r²SCAN+rVV10 predicts that YInSe2 (R-3m) has a unit cell volume (hexagonal axes) of 336.2 Å³, a number of formula units Z of 3 and a volume per atom of 28.02 Å³.
rev-vdW-DF2 gives hexagonal WSeTe (P-6m2) a unit cell volume of 275.1 Å³ and a number of formula units Z of 4.
OFR2 gives rock-salt barium monoxide a unit cell volume (8 atoms) of 165.5 Å³ and a volume per atom of 20.69 Å³.
r2SCAN meta-GGA predicts that MgCu2-type Pt2Ba has a unit cell volume (24 atoms) of 510.0 Å³.
MACE-MPA-0 (machine-learned potential) gives tetragonal Zr2N2O (I4/mmm) a unit cell volume of 182.8 Å³, a number of formula units Z of 2 and a volume per atom of 18.28 Å³.
r2SCAN meta-GGA gives tetragonal ordered Ba0.4Sr0.1Ca0.5 (P4/mmm) a unit cell volume (10 atoms) of 535.9 Å³.
r2SCAN meta-GGA gives KIrS2 (R-3m) a unit cell volume (hexagonal axes) of 240.4 Å³, a number of formula units Z of 3 and a volume per atom of 20.03 Å³.
vdW-DF2 gives monoclinic Co7K4O16 (P21) a unit cell volume of 728.1 Å³ and a number of formula units Z of 2.